Calculations on an O vacancy (VO) in Te2O3F2 in P-1 (site 2i at 0.39 0.15 0.07, in the growth that favours it most) with r²SCAN+rVV10 with HSE06 band edges (remark: further charges may be stable) yield an E_form (EF at midgap) of 1.28 eV.

Calculations on O vacancy in beta-K2CO3 in C2/c (site 8f at 0.17 0.4 0.69, in the growth that favours it most) with r²SCAN with HSE06 band edges (remark: further charges may be stable) yield an E_form (EF at midgap) of 1.06 eV.